Simulation summary

- KLaSiS₄ [P2₁, no. 4]: r²SCAN+rVV10 electron DOS mass 2.20 mₑ, minimum directional electron effective mass 1.10 mₑ, maximum directional electron effective mass 3.53 mₑ, energy separation to the next conduction band at the CBM 0.52 eV, m*_DOS,h 3.15 mₑ, effective hole mass m_h* along the direction of smallest mass 0.31 mₑ
- rhombohedral K₂Sn₂O₃: r2SCAN electron DOS mass 0.85 mₑ, minimum directional electron effective mass 0.43 mₑ, maximum directional electron effective mass 0.63 mₑ, energy separation to the next conduction band at the CBM 0.00 eV, m*_DOS,h 0.25 mₑ, effective hole mass m_h* along the direction of smallest mass 0.21 mₑ
- CdGa2I2Br6 [P-3]: r2SCAN electron DOS mass 0.35 mₑ, minimum directional electron effective mass 0.31 mₑ, maximum directional electron effective mass 0.39 mₑ, energy separation to the next conduction band at the CBM 1.21 eV, m*_DOS,h 4.89 mₑ, effective hole mass m_h* along the direction of smallest mass 1.80 mₑ
- PtSnS [R3]: r²SCAN+rVV10 electron DOS mass 1.45 mₑ, minimum directional electron effective mass 0.70 mₑ, maximum directional electron effective mass 0.98 mₑ, energy separation to the next conduction band at the CBM 0.18 eV, m*_DOS,h 2.36 mₑ, effective hole mass m_h* along the direction of smallest mass 0.46 mₑ
- Li2ZrN2 [P-3m1]: r2SCAN electron DOS mass 2.79 mₑ, minimum directional electron effective mass 0.58 mₑ, maximum directional electron effective mass 5.10 mₑ, energy separation to the next conduction band at the CBM 3.15 eV, m*_DOS,h 1.41 mₑ, effective hole mass m_h* along the direction of smallest mass 0.44 mₑ
- NaGeAs [R3m, no. 160]: r²SCAN+rVV10 electron DOS mass 0.98 mₑ, minimum directional electron effective mass 0.22 mₑ, maximum directional electron effective mass 0.54 mₑ, energy separation to the next conduction band at the CBM 1.79 eV, m*_DOS,h 2.31 mₑ, effective hole mass m_h* along the direction of smallest mass 0.14 mₑ
- CaCu₂SiSe₄ [I222, no. 23]: r2SCAN electron DOS mass 0.393 mₑ, minimum directional electron effective mass 0.314 mₑ, maximum directional electron effective mass 0.522 mₑ, energy separation to the next conduction band at the CBM 1.46 eV, m*_DOS,h 0.36 mₑ, effective hole mass m_h* along the direction of smallest mass 0.253 mₑ
- strontium scandium oxide (SrSc₂O₄) [Pnma, no. 62]: r2SCAN electron DOS mass 0.99 mₑ, minimum directional electron effective mass 0.54 mₑ, maximum directional electron effective mass 1.67 mₑ, energy separation to the next conduction band at the CBM 0.59 eV, m*_DOS,h 3.78 mₑ, effective hole mass m_h* along the direction of smallest mass 2.10 mₑ
- Ag2TeBr6 [R-3]: r²SCAN+rVV10 electron DOS mass 7.30 mₑ, minimum directional electron effective mass 1.36 mₑ, maximum directional electron effective mass 3.33 mₑ, energy separation to the next conduction band at the CBM 0.28 eV, m*_DOS,h 8.28 mₑ, effective hole mass m_h* along the direction of smallest mass 2.32 mₑ
- Sb4(AsO4)3(PO4) [P21/m]: r2SCAN electron DOS mass 3.74 mₑ, minimum directional electron effective mass 0.72 mₑ, maximum directional electron effective mass 10.33 mₑ, energy separation to the next conduction band at the CBM 0.02 eV, m*_DOS,h 2.53 mₑ, effective hole mass m_h* along the direction of smallest mass 0.51 mₑ
- half-Heusler TaIrSn: r²SCAN+rVV10 electron DOS mass 0.698 mₑ, minimum directional electron effective mass 0.31 mₑ, maximum directional electron effective mass 0.315 mₑ, energy separation to the next conduction band at the CBM 0.84 eV, m*_DOS,h 3.282 mₑ, effective hole mass m_h* along the direction of smallest mass 0.758 mₑ
- matlockite-type BiOI: r²SCAN+rVV10 electron DOS mass 0.76 mₑ, minimum directional electron effective mass 0.21 mₑ, maximum directional electron effective mass 15.19 mₑ, energy separation to the next conduction band at the CBM 0.63 eV, m*_DOS,h 3.72 mₑ, effective hole mass m_h* along the direction of smallest mass 0.51 mₑ
- orthorhombic Sr2Si [Pnma]: r²SCAN+rVV10 electron DOS mass 0.34 mₑ, minimum directional electron effective mass 0.14 mₑ, maximum directional electron effective mass 0.62 mₑ, energy separation to the next conduction band at the CBM 0.83 eV, m*_DOS,h 1.61 mₑ, effective hole mass m_h* along the direction of smallest mass 0.46 mₑ
- CaMg5Sb2As2 [P-3m1]: r²SCAN+rVV10 electron DOS mass 1.57 mₑ, minimum directional electron effective mass 0.27 mₑ, maximum directional electron effective mass 1.56 mₑ, energy separation to the next conduction band at the CBM 0.37 eV, m*_DOS,h 2.43 mₑ, effective hole mass m_h* along the direction of smallest mass 0.84 mₑ
- zinc-blende CoO: r2SCAN electron DOS mass 0.43 mₑ, minimum directional electron effective mass 0.44 mₑ, maximum directional electron effective mass 0.44 mₑ, energy separation to the next conduction band at the CBM 0.64 eV, m*_DOS,h 8.38 mₑ, effective hole mass m_h* along the direction of smallest mass 3.32 mₑ
- strontium bismuth tantalum oxide (Sr₂BiTaO₆) [Cmc2₁, no. 36]: r2SCAN electron DOS mass 2.59 mₑ, minimum directional electron effective mass 0.45 mₑ, maximum directional electron effective mass 11.92 mₑ, energy separation to the next conduction band at the CBM 1.10 eV, m*_DOS,h 6.12 mₑ, effective hole mass m_h* along the direction of smallest mass 2.00 mₑ